Simulation summary

Within DFT (r2SCAN), Tb$_3$Pt$_4$Ga$_4$ [Immm] is found to have a conventional cell volume (Z = 2) of 416.0 Å³. Within DFT (PBEsol), CaTiN$_2$ [P3m1] is found to have a conventional cell volume of 49.76 Å³, a number of atoms in the cell of 4 and a volume per atom of 12.44 Å³. aluminium orthophosphate [P6$_3$mc] was studied in PET-OMAD-S (machine-learned potential), where its conventional cell volume (12 atoms) equals 213.5 Å³. Within DFT-LDA, SnSi$_4$Ge$_5$ [I$\bar{4}$m2] is found to have a conventional cell volume of 435.6 Å³ and a number of formula units Z of 2. Hf$_3$Mo$_2$WN$_6$ [P3] was studied in DFT (PBE), where its conventional cell volume equals 139.7 Å³, its number of formula units Z equals 1 and its volume per atom equals 11.64 Å³. Within vdW-DF-cx, Li$_2$BaAs$_2$ [I4/mmm] is found to have a conventional cell volume of 220.7 Å³ and a number of atoms in the cell of 10. Within DFT (PBEsol), Ta$_4$NbTiC$_3$ [P3m1] is found to have a conventional cell volume of 121.4 Å³ and a number of atoms in the cell of 9. CsK$_3$Ta$_3$BiO$_{12}$ [R$\bar{3}$m] was studied in DFT (r2SCAN), where its conventional cell volume (hexagonal axes) equals 806.5 Å³, its number of formula units Z equals 3 and its volume per atom equals 13.44 Å³.